At the r2SCAN+rVV10 with HSE06 band edges level, the TiSi2(111) (Fddd)/InF3(01-12) (R-3c) contact (remark: this method failed a lab check: a barrier's change between two metals on one substrate) shows a ΦBn of 0.772 eV and a ΦBp of 5.67 eV. At the G0W0@r2SCAN level, TiNiCu2 (I4/mmm, No. 139) shows a G0W0 electron lifetime at 2 eV of 2.8 fs, an electron IMFP at 2 eV (G0W0) of 1.0 nm, an electron IMFP at 5 eV (G0W0) of 0.8 nm, a quasihole lifetime at 2 eV from one-shot GW of 7.1 fs and a hole λ_inel (2 eV, G₀W₀) of 1.2 nm. According to r²SCAN, TaRuIrPt (Pmmm, No. 47) has a formation enthalpy of -0.65 eV atom⁻¹. At the r²SCAN level, HfGe2 (Cmcm) shows a width of the energy window where the principal components of Re ε differ in sign of 0.00 eV, a C* (CIE L*C*h) of 3, a L* value of 80, a red–green coordinate a* of 1, a b* of 3 and a minimum ħω_p over polarizations of 2.45 eV. At the r2SCAN+rVV10 with HSE06 band edges level, a vacant Mg site in Mg4SnSe6 (Cc, No. 9) (Wyckoff site 4a, x = 0.15, y = 0.38, z = 0.48) (remark: further charges may be stable) shows a no. of unpaired electrons for defect charge +2 of 0.00, a no. of unpaired electrons for defect charge +1 of 1, a no. of unpaired electrons for defect charge -1 of 1 and a no. of unpaired electrons for defect charge -2 of 0.00. According to r2SCAN+U+rVV10 shifted to the HSE06 gap, MnHCl3 (P-1, No. 2) has a RI (long-wavelength limit) of 1.76, a high-frequency relative permittivity of 3.11, a real part of the complex refractive index at 589 nm of 1.79, a long-wavelength Δn of 0.141, a 589 nm birefringence of 0.151 and a νd of 42. According to r²SCAN, Ca4Zn3Al (R-3m, No. 166) has a plasma frequency of 5.63 eV, a root-mean-square Fermi velocity of 7.01 ×10⁵ m/s, a resistivity–mean free path product (ρλ) of 11.4 ×10⁻¹⁶ Ω m², a minimum unscreened plasma frequency of 5.59 eV, a maximum plasma energy ħω_p of 5.64 eV and a resistivity–mean free path product along the best axis of 11.4 ×10⁻¹⁶ Ω m². According to r²SCAN, FeAl12 (Im-3, No. 204) has an average Bader charge of Fe of -2.62 e and an average Bader charge of Al of 0.22 e.